DFT results

formula  space group  theory  remark  total energy with respect to the Immm structure [meV/atom]
TaW7 intermetallic  Cmmm, #65  WC  doubtful: it includes the strain energy of another functional's geometry  -0.55